DFT results

Pb3CdS4 (space group Pmn21) / r2SCAN meta-GGA / conventional cell volume (16 atoms): 406.2 Å³ / volume per atom: 25.39 Å³